Computed values

Crystal & Space group & Theory & Result \\
\hline
PbCaZrSnO6 & F-43m & SevenNet-l3i5 (machine-learned potential) & conventional cell volume (40 atoms) 567.9 Å³ \\
cubic AgSe (silver selenide) & F-43m, #216 & PET-MAD-S 1.6 (machine-learned potential) & conventional cell volume 205.4 Å³; number of formula units Z 4 \\
triclinic Mn₄ZrTiSe₈ (manganese zirconium titanium selenide) & P-1, #2 & DFT (r2SCAN) & conventional cell volume 306.7 Å³; number of formula units Z 1 \\
orthorhombic BaO₂ (barium oxide) & Cmcm, #63 & DFT-PBEsol & conventional cell volume (Z = 4) 239.0 Å³ \\
monoclinic Na₂CeO₃ (sodium cerium oxide) & C2/m, #12 & DFT (r2SCAN) & conventional cell volume 341.5 Å³; number of formula units Z 4 \\
Au3Ag4Co2In3 & P3m1 & hybrid DFT (HSE06) & conventional cell volume (12 atoms) 220.5 Å³ \\
NiAs-type VTe & P6₃/mmc, #194 & r2SCAN+rVV10 & conventional cell volume 90.76 Å³; number of formula units Z 2 \\
hexagonal Li₃Sb & - & DFT (r2SCAN) & conventional cell volume 157.7 Å³; number of atoms in the cell 8; volume per atom 19.71 Å³ \\
rhombohedral Sn₂Sb (tin antimonide) & R-3m, #166 & DFT (r2SCAN) & conventional cell volume (hexagonal axes) 620.3 Å³; number of atoms in the cell 18 \\
HfNiCuAl & F-43m & mBEEF & conventional cell volume 222.6 Å³; number of atoms in the cell 16 \\
tetragonal Sc₂O (scandium oxide) & P4₂/mnm, #136 & DFT (r2SCAN) & conventional cell volume 91.98 Å³; number of atoms in the cell 6 \\
ErNi4Ir & P6/mmm & DFT (r2SCAN) & conventional cell volume (Z = 3) 253.3 Å³; volume per atom 14.07 Å³ \\